Simulation summary

According to r2SCAN shifted to the HSE06 gap + SOC, Cs4Hg2PbSn (Amm2) has a long-wavelength limit of the optical refractive index n∞ of 3.33, a high-frequency relative permittivity of 11.1, a refractive index n (λ = 589 nm) of 3.18, a long-wavelength birefringence of 0.815, a birefringence at a wavelength of 589 nm of 1.343 and an energy at which direct absorption first reaches 1 per micrometre of 0.80 eV.
At the r2SCAN+rVV10 level, KLiPaSe₃ (P2₁/m, monoclinic) shows a formation energy of -1.58 eV per atom.